First-principles data

Q: What does r2SCAN shifted to the HSE06 gap give for K6Ge2O7 (space group P21/c, monoclinic)?
A: The onset of direct absorption at 1 per μm is 5.37 eV, the calculated onset above band gap is 0.47 eV, the onset of direct absorption at 10 per μm is 5.91 eV, the direct absorption at 589 nm is 0.00 per μm and the efficiency of an ideal solar cell 0.5 μm thick by direct absorption is 0.0 %.

Task: estimate the r2SCAN result for intermetallic PtAgIn4 (space group P4/mmm, tetragonal).
Answer: permittivity at 633 nm (ε1) -6.2 and permittivity at 633 nm (ε2) 17

Task: estimate the PBEsol result for Pd7Au (space group C2/m).
Answer: density 13.14 g/cm³, mean distance to the nearest neighbour 2.742 Å, lattice constant a 18.76 Å, lattice constant b 2.751 Å, lattice constant c 4.770 Å and β of the conventional cell 104.6 °

Task: estimate the r2SCAN result for silver indium pyrophosphate (space group P21/c, monoclinic).
Answer: electronic permittivity 2.95, ionic permittivity 5.94, refractive index 1.72, birefringence 0.022, reflectance below the gap 0.070 and electronic polarisability 13.4 Å³ per formula unit